NbW2CoAl2 [Pmma, #51] was studied in r2SCAN+rVV10, where its cell volume V (12 atoms) equals 175.4 Å³ and its volume per atom equals 14.61 Å³.
Within MACE-MPA-0 (machine-learned potential), YSc2S3 [P-3m1, #164] is found to have a cell volume V of 113.0 Å³ and a number of atoms in the cell of 6.
Within r2SCAN, CaRuO3 [Imma, #74] (remark: doubtful) is found to have a cell volume V (Z = 4) of 228.7 Å³.
Within PBEsol, Zr2WMo3 [R-3m, #166] is found to have a cell volume V (hexagonal axes, 18 atoms) of 322.6 Å³ and a volume per atom of 17.92 Å³.
Within r2SCAN, LaNi2Zn3 [P6/mmm, #191] is found to have a cell volume V (Z = 1) of 96.78 Å³.
Within PBEsol, GeSi3 [P3m1, #156] is found to have a cell volume V of 82.97 Å³, a number of formula units Z of 1 and a volume per atom of 20.74 Å³.
Ta2Ni7Ga3 [P-3m1] was studied in r2SCAN, where its cell volume V (Z = 1) equals 149.2 Å³.
BaSnS2 [P2_1/c, #14] was studied in PBEsol, where its cell volume V equals 448.9 Å³, its number of formula units Z equals 4 and its volume per atom equals 28.05 Å³.
In2GeSTe2 [P3m1, #156] was studied in PBEsol, where its cell volume V (6 atoms) equals 153.6 Å³.
Within vdW-DF2, Ga5Al2P3Sb4 [R3m, #160] is found to have a cell volume V (hexagonal axes, Z = 3) of 1177 Å³ and a volume per atom of 28.02 Å³.
CsNa2 [P63/mmc] was studied in LDA, where its cell volume V (Z = 4) equals 584.5 Å³.
YNiGa2 [Cmcm, #63] was studied in PET-OMat-S (machine-learned potential), where its cell volume V (16 atoms) equals 279.0 Å³ and its volume per atom equals 17.43 Å³.